DFT (r2SCAN) predicts that a (11-20) film of Y2PtAs2 (about 8 Å thick (on the ordered crystal's own axes), with Pd for the outermost Pt) has an ionization potential of 3.83 eV.
r2SCAN+U predicts that the (100) surface of tin vanadium oxide (SnVO₄) in #65 (O-terminated, with SnVO₂ beneath, from the bulk band edges) has a surface ionization energy of 7.64 eV.
r2SCAN+rVV10 predicts that the (110) surface of copper indium hafnium sulfide (CuInHfS₄) in #74 has a surface ionization energy of 5.68 eV.
r2SCAN+rVV10 predicts that the (101̄) surface of calcium yttrium copper telluride (CaYCuTe₃) in #11 (Ca-terminated, with Te beneath, from the bulk band edges) has a surface ionization energy of 3.87 eV.
r2SCAN+U+rVV10 predicts that the (011̄5) Ni₂Ge(BO₃)₂ surface in #148 (O-terminated, with NiBO₂ beneath, from the bulk band edges) has a surface ionization energy of 5.84 eV.
hybrid DFT (HSE06) predicts that the (010) surface of AsTeS2 in P1 (ending in S over AsTe, from the bulk band edges) has a surface ionization energy of 5.52 eV.
DFT (r2SCAN) predicts that the (101̄) RbSc(CO₃)₂ surface in #15 has a surface ionization energy of 6.58 eV.
r2SCAN+rVV10 predicts that the (01-12) surface of PrSmS3 in R-3 (remark: 4f levels left out) has a surface ionization energy of 5.52 eV.
DFT (r2SCAN) gives the (100) SrSnSiO₅ surface in #15 (O-terminated, with O and SrSnSiO beneath, from the bulk band edges) a surface ionization energy of 6.91 eV.
hybrid DFT (HSE06) gives the (010) Mn₃(BO₃)₂ surface in #58 (O-terminated, with B, 2 O and 3 Mn beneath, from the bulk band edges) a surface ionization energy of 7.09 eV.
r2SCAN+D3(BJ)-ATM gives an isolated sheet of tungsten molybdenum selenide (W₂Mo₃Se₁₀) an ionization potential of 5.47 eV.
DFT (r2SCAN) predicts that the (11-1) surface of monoclinic HfO2 in P21/c has a surface ionization energy of 6.83 eV.
DFT (r2SCAN) predicts that the (100) surface of rhodium tantalum oxide (RhTaO₄) in #109 has a surface ionization energy of 6.36 eV.
DFT (r2SCAN) predicts that the (100) rock-salt CaS surface in #225 (CaS-terminated, with CaS beneath, from the bulk band edges) has a surface ionization energy of 5.05 eV.
hybrid DFT (HSE06) predicts that the (001) MgAl₂TeSe₃ surface in #1 (terminated by half a plane of Al, with 2 Se beneath, from the bulk band edges) has a surface ionization energy of 6.49 eV.
hybrid DFT (HSE06) gives the (101) double perovskite Mn₂CrSbO₆ surface (O-terminated, with O, O and Mn₂CrSb beneath, from the bulk band edges) a surface ionization energy of 6.70 eV.
hybrid DFT (HSE06) gives the (110) surface of lanthanum gold selenide (LaAuSe₂) in #57 (Se-terminated, with La beneath, from the bulk band edges) a surface ionization energy of 5.23 eV.
DFT (r2SCAN) gives the (112̄) surface of gadolinium ruthenium oxide (Gd₅Ru₂O₁₂) in #12 a surface ionization energy of 5.09 eV.
DFT (r2SCAN) gives the (110) Mg₃NF₃ surface in #221 (terminated by half a plane of Mg₂F₂, with MgNF beneath, from the bulk band edges) a surface ionization energy of 3.77 eV.
hybrid DFT (HSE06) predicts that the (20-1) surface of Sr9Cu2Zn4O14 in C2/m (ending in half a plane of Sr over SrZn, from the bulk band edges) has a surface ionization energy of 3.97 eV.
HSEsol gives the (010) surface of scandium bismuth selenide (ScBiSe₃) in #11 (slab thickness = 5.9 Å) a surface ionization energy of 5.47 eV.
DFT (r2SCAN) gives the (210) surface of lanthanum titanium oxide (La₂TiO₅) in #62 a surface ionization energy of 6.09 eV.
hybrid DFT (HSE06) predicts that the (152) surface of magnesium cadmium zinc selenide (Mg₂CdZn₂Se₅) in #44 (Mg₂CdZn₂Se₅-terminated, with Mg₂CdZn₂Se₅ beneath, from the bulk band edges) has a surface ionization energy of 6.30 eV.
DFT (r2SCAN) predicts that the (101) surface of copper zinc fluoride (CuZnF₄) in #15 (terminated by 2 F, with CuZn beneath, from the bulk band edges) has a surface ionization energy of 7.78 eV.